We ran an independent-particle absorption spectrum (r²SCAN, shifted to HSE06's gap) on AlSnO(BO3) in Pnma and found that its birefringence at 589 nm is 0.215, its refractive index at 589 nm is 2.06 and its calculated height of the onset of absorption above the band gap is 0.35 eV.

We ran r2SCAN meta-GGA on tetragonal Co3Cu2Be2Al2 intermetallic in I4/mmm (remark: the magnetic order is undecided) and found that its net moment is 0.00 μB per atom.

We ran HSE06 hybrid DFT on orthorhombic Na2GeO3 (sodium germanate) in Cmc2_1 and found that its energy of formation is -1.83 eV per atom.

When silicon strained by −0.4% and containing 1.3×10¹⁴ arsenic atoms per cm³ is calculated with VASP (r²SCAN) (remark: the next with an even envelope), the splitting to the next level is 9.74 meV.

When orthorhombic Co2Pt intermetallic in Cmcm (double counting: fixed, kelvin: 600) is calculated with PBEsol+DMFT at 600 K with a fixed double counting, paramagnetic, the paramagnet's gap by DMFT is 0.0 eV, the mass enhancement by DMFT is 2.3, the electronic heat capacity coefficient γ by DMFT, per formula unit is 54.8 mJ/(mol K²), the paramagnet's largest lasting local moment along one axis by DMFT is 1.0 μB and the largest instantaneous local moment along one axis by DMFT is 1.71 μB.

We ran r²SCAN+rVV10 on hexagonal ordered LiBa0.5Sr0.5Sb in P6_3/mmc and found that its volume is 29.6 Å³ per atom.

When orthorhombic Mn5(NH3)2Se5 in Imm2 is calculated with r²SCAN+rVV10, the energy above competing phases is 19 meV/atom.

We ran r2SCAN meta-GGA on TiVAs2 in P-3m1 (no spin) and found that its calculated band gap is 0.00 eV.

When ThRhSi in P63/mmc is calculated with r2SCAN meta-GGA, the energy of formation is -1.03 eV per atom.

We ran EAM (force field) on the (110) surface of CoPt3Ni2 in P4/mmm (5.7 Å film) and found that its surface energy is 2.50 J/m².

We ran r2SCAN meta-GGA on YNi2As3 in I4/mmm and found that its density is 6.54 g/cm³, its energy above competing phases is 130 meV/atom, its cohesive energy is 4.34 eV/atom and its states at Fermi level is 0.44 per eV per atom.

We ran HSE06 hybrid DFT on NaAl2Se3I in Cm and found that its calculated band gap is 3.08 eV.